Computed values

formula  symmetry  functional  result
IrGeTe4  P2/m  r2SCAN+rVV10  volume of the unit cell 152.9 Å³; number of formula units Z 1
Y3Cu4Ge4  Immm  r²SCAN  volume of the unit cell 384.8 Å³; number of atoms in the cell 22
indium(III) arsenide  P4/mmm  SCAN  volume of the unit cell 46.34 Å³; number of atoms in the cell 2
SrRh2Zn2  I4/mmm  r²SCAN  volume of the unit cell 189.2 Å³; number of formula units Z 2
Sn3S2Te4  P3m1  rev-vdW-DF2  volume of the unit cell (9 atoms) 254.8 Å³
MnFeO3(OH)  Pm  r2SCAN+U  volume of the unit cell 60.97 Å³; number of formula units Z 1
Zr2Fe3Au  P63/mmc  r²SCAN  volume of the unit cell (Z = 2) 191.4 Å³
Be2CuAlTe4  I-42m  GGA-PBEsol  volume of the unit cell (16 atoms) 391.8 Å³; volume per atom 24.49 Å³